{"compound": "amorphous In0.8Zr0.12Hf0.08O1.6", "method": "r2SCAN+rVV10", "remark": "a learned potential made the glass", "electronic dielectric constant εel": 4.45, "ε(0)": 18.2}
{"compound": "amorphous LaLuOxNy (La:Lu = 77:23, O:N = 86:14)", "method": "r2SCAN+rVV10", "remark": "a learned potential made the glass", "electronic dielectric constant εel": 4.68, "ε(0)": 24.8}
{"compound": "amorphous AlHfSiLaOxNy (Al:Hf:Si:La = 70:13:9:8, O:N = 93:7)", "method": "r2SCAN+rVV10", "remark": "a learned potential made the glass", "electronic dielectric constant εel": 3.22, "ε(0)": 10.7}
{"compound": "amorphous Al0.82Ti0.13Ta0.05O1.615", "method": "r2SCAN+rVV10", "remark": "a learned potential made the glass", "electronic dielectric constant εel": 3.24, "ε(0)": 10.8}
{"compound": "amorphous B-H-N (38 at.% H and 16 at.% N, balance B, 1.966 g/cm3)", "method": "r2SCAN+rVV10", "remark": "a learned potential made the glass", "electronic dielectric constant εel": 5.05, "ε(0)": 7.30}
{"compound": "amorphous SiMgOxNy (Si:Mg = 95:5, O:N = 87:13)", "method": "r2SCAN+rVV10", "remark": "a learned potential made the glass; the cells have voids", "electronic dielectric constant εel": 2.42, "ε(0)": 4.73}
{"compound": "amorphous SiAlOxNy (Si:Al = 59:41, O:N = 41:59)", "method": "r2SCAN+rVV10", "remark": "a learned potential made the glass", "electronic dielectric constant εel": 3.51, "ε(0)": 8.71}
{"compound": "amorphous Si52Al48 oxide", "method": "r2SCAN+rVV10", "remark": "a learned potential made the glass", "electronic dielectric constant εel": 2.39, "ε(0)": 5.58}
{"compound": "amorphous Ti0.82Bi0.18O1.91", "method": "r2SCAN+rVV10", "remark": "a learned potential made the glass", "electronic dielectric constant εel": 5.65, "ε(0)": 34.3}
{"compound": "amorphous N50Si50 at 2.854 g/cm³", "method": "r2SCAN+rVV10", "remark": "a learned potential made the glass", "electronic dielectric constant εel": 6.12, "ε(0)": 11.0}
{"compound": "amorphous Si0.68Li0.21Y0.11O1.63", "method": "r2SCAN+rVV10", "remark": "a learned potential made the glass", "electronic dielectric constant εel": 2.46, "ε(0)": 6.22}
{"compound": "amorphous As0.23S0.77", "method": "r2SCAN+rVV10", "remark": "a learned potential made the glass", "electronic dielectric constant εel": 5.39, "ε(0)": 6.69}